Ti4CsGe4Te4 (space group Cmmm) / DFT-PBEsol / phonon-limited resistivity at 300 K along the best direction: 17.52 μΩ cm / ratio of the highest to the lowest resistivity by direction: 52.61 / phonon-limited resistivity at 77 K by Ziman's formula: 3.31 μΩ cm / rise of the phonon-limited resistivity with temperature at 300 K: 0.378 % per K / Drude lifetime of the electrons at 300 K: 26.8 fs / plasma energy in PBEsol: 2.65 eV